| crystal | space group | theory | result |
|---|---|---|---|
| ZrTiPt2Si2 | Pmn21 | r²SCAN | unit cell volume (12 atoms) 187.0 Å³ |
| MgBr4Cl5 | P1 | r2SCAN+rVV10 | cell volume V 529.0 Å³; number of atoms in the cell 20; volume per atom 26.45 Å³ |
| hexagonal Nb₂CuC | P6₃/mmc | r²SCAN | unit cell volume (8 atoms) 111.8 Å³; volume per atom 13.97 Å³ |
| cubic YCu₃Cr₄O₁₂ | Im3̄ | r2SCAN+U | unit-cell volume 382.8 Å³; number of atoms in the cell 40 |
| tetragonal KBe₄As₃ | P4/mmm | optPBE-vdW | cell volume V (Z = 1) 142.0 Å³ |
| MnP-type PtGe | Pnma | GGA-PBEsol | unit cell volume (8 atoms) 129.4 Å³; volume per atom 16.17 Å³ |
| tetragonal SrB₂S₄ | I4/m | r²SCAN | cell volume V (14 atoms) 273.7 Å³; volume per atom 19.55 Å³ |
| tetragonal Zr₂GeSiO₈ | I4̄m2 | MACE-MPA-0 (machine-learned potential) | volume of the conventional unit cell 283.2 Å³; number of formula units Z 2 |
| orthorhombic V₃WB₄ | Pmm2 | GGA-PBE | conventional cell volume (8 atoms) 75.52 Å³; volume per atom 9.440 Å³ |
| orthorhombic IrAlO₄ | Cmmm | HSE | unit cell volume 116.7 Å³; number of atoms in the cell 12; volume per atom 9.721 Å³ |
| orthorhombic Sc₂ZrSe₄ | Cmmm | r²SCAN | volume of the unit cell (Z = 2) 316.5 Å³; volume per atom 22.61 Å³ |
| orthorhombic CoGa₂ | Fddd | r2SCAN+rVV10 | volume of the conventional unit cell 313.4 Å³; number of atoms in the cell 24 |
| trigonal SrCoO₆I | P312 | SevenNet-l3i5 (machine-learned potential) | cell volume V (Z = 1) 123.3 Å³; volume per atom 13.70 Å³ |
| trigonal Hg₃SeTe₂ | P3̄m1 | GGA-PBEsol | cell volume (Z = 1) 153.9 Å³ |
| Pu3Ge | P4mm | r²SCAN | unit cell volume 92.10 Å³; number of atoms in the cell 4; volume per atom 23.03 Å³ |
| trigonal As (arsenic) | P3̄m1 | r2SCAN+rVV10 | unit cell volume (19 atoms) 477.5 Å³ |